Calculations on a R-3m NaYS2 (0001)/R-3m CuInO2 (01-12) heterostructure with r²SCAN+rVV10 with HSE06 band edges yield a valence band step from the substrate to the film of -0.05 eV and a conduction band step from the substrate to the film of 1.44 eV.
With r²SCAN+rVV10 with HSE06 band edges, we obtain for an I-4 ZnGa2Se4 (100)/Pm-3m KMgF3 (100) heterostructure a valence band step from the substrate to the film of 2.32 eV and a conduction band step from the substrate to the film of -5.05 eV.
With r²SCAN+rVV10 with HSE06 band edges, we obtain for a Pnma Mg2SiO4 (010)/P-4m2 HgCdTe2 (100) [zincblende (110)] heterostructure a valence band step from the substrate to the film of -2.72 eV and a conduction band step from the substrate to the film of 3.62 eV.
With r²SCAN+rVV10 with HSE06 band edges, we obtain for a R-3m KNdS2 (0001)/P63/mmc MoTe2 (0001) heterostructure, coincidence cell 2 (remark: 4f levels left out) a valence band step from the substrate to the film of 0.675 eV and a conduction band step from the substrate to the film of 2.54 eV.
Calculations on a P42/mnm GeO2 (101)/Cmcm InPO4 (010) heterostructure with r²SCAN+rVV10 with HSE06 band edges yield a valence band step from the substrate to the film of -0.105 eV and a conduction band step from the substrate to the film of -0.883 eV.
Calculations on an I-42d ZnSnP2 (100)/Pmc21 AlInN2 (100) [wurtzite (11-20)] heterostructure with r²SCAN+rVV10 with HSE06 band edges yield a valence band step from the substrate to the film of 1.39 eV and a conduction band step from the substrate to the film of 0.59 eV.
Calculations on a F-43m AlAs (110)/R-3m B (11-20) heterostructure with r²SCAN+rVV10 with HSE06 band edges yield a valence band step from the substrate to the film of -1.19 eV and a conduction band step from the substrate to the film of -1.26 eV.
With r²SCAN+rVV10 with HSE06 band edges, we obtain for a Fddd Sc2Te3 (001)/Pn-3m Cu2O (110) heterostructure a valence band step from the substrate to the film of 0.671 eV and a conduction band step from the substrate to the film of -0.953 eV.
Calculations on a Cmc21 SrBi2Ta2O9 (100)/Fm-3m Ar (100) heterostructure with r²SCAN+rVV10 with HSE06 band edges yield a valence band step from the substrate to the film of 2.55 eV and a conduction band step from the substrate to the film of -4.13 eV.
With r²SCAN+rVV10 with HSE06 band edges, we obtain for a Pm-3m Ca3SnO (110)/Pnna BiNbO4 (110) heterostructure a valence band step from the substrate to the film of 3.21 eV.
Calculations on a Pnma LaInO3 (100)/Pca21 Bi2MoO6 (100) heterostructure with r²SCAN+rVV10 with HSE06 band edges yield a valence band step from the substrate to the film of 0.13 eV and a conduction band step from the substrate to the film of 1.44 eV.
With r²SCAN+rVV10 with HSE06 band edges, we obtain for a Pbcm PbO (100)/P-3m1 CaMg2Sb2 (0001) heterostructure, coincidence cell 2 a valence band step from the substrate to the film of -1.89 eV and a conduction band step from the substrate to the film of -0.161 eV.